Simulation summary

At the r2SCAN, quasi-harmonic to first order, at constant pressure, with the electrons' part, if any level, HfPt₂O₆ (P3̄1m) shows a heat capacity at constant pressure at 300 K (r2SCAN) of 164.7 J/(mol K).

At the DFT (r2SCAN) level, PtSr₃ (P6₃22) shows an E above hull of 0.0 meV/atom, a cohesive energy of 3.34 eV/atom, a density of states at the Fermi level of 0.42 per eV per atom, an unrenormalised electronic heat capacity coefficient of 3.96 mJ/(mol K²), a density ρ of 4.48 g/cm³ and a ΔEf with SOC of -0.536 eV/atom.

At the DFT (r2SCAN) level, Pt₅IrSc₄ (C2/m) shows an E above hull of 80 meV/atom, a cohesive energy of 6.30 eV/atom, a density of states at the Fermi level of 0.36 per eV per atom, an unrenormalised electronic heat capacity coefficient of 8.5 mJ/(mol K²), a density ρ of 13.25 g/cm³ and a ΔEf with SOC of -1.104 eV/atom.

At the DFT (r2SCAN) level, Ni20AlB14 (Fm-3m) shows an E above hull of 32 meV/atom, a cohesive energy of 5.52 eV/atom, a density of states at the Fermi level of 0.62 per eV per atom, an unrenormalised electronic heat capacity coefficient of 51.1 mJ/(mol K²) and a density ρ of 7.59 g/cm³.

According to r2SCAN+rVV10, Sb3TeS6 (P21/m) has an E above hull of 102 meV/atom, a cohesive energy of 3.07 eV/atom, a density of states at the Fermi level of 0.05 per eV per atom, an unrenormalised electronic heat capacity coefficient of 1.1 mJ/(mol K²), a density ρ of 4.29 g/cm³ and a ΔEf with SOC of -0.130 eV/atom.

At the a learned potential, harmonic, on a structure that the potential relaxed and DFT didn't level, MnMgNa₂F₆ (Pca2₁) shows a MLIP ratio of the top to the bottom of the first phonon gap (1 if gapless) of 1, an EZP (ML potential) of 48.1 meV/atom and a vibrational entropy at 298 K by a learned potential of 246 J/(mol K).

According to DFT (r2SCAN), Cr₅Si (Cmmm) has an E above hull of 44 meV/atom, a cohesive energy of 3.75 eV/atom, a density of states at the Fermi level of 0.78 per eV per atom, an unrenormalised electronic heat capacity coefficient of 11.04 mJ/(mol K²) and a density ρ of 6.50 g/cm³.

At the DFT (r2SCAN) level, BiNb₃Ti₄ (P4/mmm) shows an E above hull of 55 meV/atom, a cohesive energy of 5.08 eV/atom, a density of states at the Fermi level of 0.76 per eV per atom, an unrenormalised electronic heat capacity coefficient of 14.24 mJ/(mol K²), a density ρ of 7.69 g/cm³ and a ΔEf with SOC of -0.021 eV/atom.

According to r2SCAN+rVV10, a-Si₀.₈₇₅H₀.₁₂₅ (ρ = 2.4 g/cm³) (remark: a learned potential made the glass) has a S_vib(300 K) of 2.26 k_B per atom and a zero-point energy per atom of 78.1 meV/atom.

At the DFT (r2SCAN) level, ZnMg₃O₄ (Pm3̄m) shows a S_vib at 50 K of 2.4 J/(mol K), a S_vib at 100 K of 17.6 J/(mol K), a S_vib at 200 K of 72.0 J/(mol K), a S_vib at 298 K of 126.4 J/(mol K), a S_vib at 600 K of 247.2 J/(mol K) and a S_vib at 1000 K of 344.8 J/(mol K).

According to DFT (r2SCAN), CaGe₄O₉ (C2) has a S_vib at 50 K of 14 J/(mol K), a S_vib at 100 K of 57 J/(mol K), a S_vib at 200 K of 158 J/(mol K), a S_vib at 298 K of 246 J/(mol K), a S_vib at 600 K of 447 J/(mol K) and a S_vib at 1000 K of 613 J/(mol K).

At the DFT (r2SCAN) level, MgTiFe4 (F-43m) shows an E above hull of 84 meV/atom, a cohesive energy of 4.20 eV/atom, a density of states at the Fermi level of 1.09 per eV per atom, an unrenormalised electronic heat capacity coefficient of 15.42 mJ/(mol K²) and a density ρ of 6.03 g/cm³.

At the DFT (r2SCAN) level, SnSrLi₂S₄ (I4̄2m) shows a heat capacity at constant volume (50 K) of 47.2 J/(mol K), a heat capacity at constant volume (100 K) of 103.2 J/(mol K), a heat capacity at constant volume (200 K) of 160.0 J/(mol K), a heat capacity at constant volume (298 K) of 179.2 J/(mol K), a heat capacity at constant volume (600 K) of 194.4 J/(mol K) and a heat capacity at constant volume (1000 K) of 197.6 J/(mol K).

At the DFT (r2SCAN) level, Rh₂NiB₂ (C2/c) shows an E above hull of 58 meV/atom, a cohesive energy of 5.90 eV/atom, a density of states at the Fermi level of 0.54 per eV per atom, an unrenormalised electronic heat capacity coefficient of 6.30 mJ/(mol K²) and a density ρ of 9.52 g/cm³.

According to DFT (r2SCAN), Sr₄Ba₃O₇ (Immm) has a S_vib at 50 K of 43 J/(mol K), a S_vib at 100 K of 146 J/(mol K), a S_vib at 200 K of 321 J/(mol K), a S_vib at 298 K of 444 J/(mol K), a S_vib at 600 K of 678 J/(mol K) and a S_vib at 1000 K of 853 J/(mol K).

According to DFT (r2SCAN), TiSmO₃Cl (C2/m) has a S_vib at 50 K of 11.4 J/(mol K), a S_vib at 100 K of 38.4 J/(mol K), a S_vib at 200 K of 93.0 J/(mol K), a S_vib at 298 K of 136.8 J/(mol K), a S_vib at 600 K of 229.2 J/(mol K) and a S_vib at 1000 K of 302.4 J/(mol K).

At the PBEsol+DMFT level, Ti₂C (P3̄m1) shows a Sommerfeld coefficient γ of 4.839 mJ/(mol K²).

According to r2SCAN+rVV10, La4Ni4Bi3Sb5 (P-4m2) has an E above hull of 11 meV/atom, a cohesive energy of 4.45 eV/atom, a density of states at the Fermi level of 0.63 per eV per atom, an unrenormalised electronic heat capacity coefficient of 23.8 mJ/(mol K²), a density ρ of 8.43 g/cm³ and a ΔEf with SOC of -0.816 eV/atom.

At the DFT (r2SCAN) level, ZrVGe (I4/mmm) shows an E above hull of 0.0 meV/atom, a cohesive energy of 5.50 eV/atom, a density of states at the Fermi level of 0.34 per eV per atom, an unrenormalised electronic heat capacity coefficient of 2.40 mJ/(mol K²) and a density ρ of 6.94 g/cm³.

At the PBEsol+DMFT level, a (110)-oriented quaternary Heusler SnCoFeTi surface (film thickness 4.2 Å) shows a Sommerfeld coefficient γ of 22.520 mJ/(mol K²).

At the DFT (r2SCAN) level, Co₃Cu₃S₈ (R3̄m) shows an E above hull of 35 meV/atom, a cohesive energy of 3.95 eV/atom, a density of states at the Fermi level of 0.51 per eV per atom, an unrenormalised electronic heat capacity coefficient of 16.8 mJ/(mol K²) and a density ρ of 4.82 g/cm³.

At the r2SCAN+U level, BaFeSe₂O₈ (P1̄) shows a S_vib at 50 K of 28 J/(mol K), a S_vib at 100 K of 85 J/(mol K), a S_vib at 200 K of 190 J/(mol K), a S_vib at 298 K of 271 J/(mol K), a S_vib at 600 K of 446 J/(mol K) and a S_vib at 1000 K of 590 J/(mol K).

At the a learned potential, quasi-harmonic to first order, at constant pressure, without any electrons' part, on a structure that the potential relaxed and DFT didn't level, Co₈La₃ (Im3̄m) shows a heat capacity at constant pressure at 300 K by a learned potential of 268 J/(mol K).

At the DFT (r2SCAN) level, Al₃Ag₂ (P1) shows an E above hull of 48 meV/atom, a cohesive energy of 3.29 eV/atom, a density of states at the Fermi level of 0.32 per eV per atom, an unrenormalised electronic heat capacity coefficient of 3.80 mJ/(mol K²) and a density ρ of 6.00 g/cm³.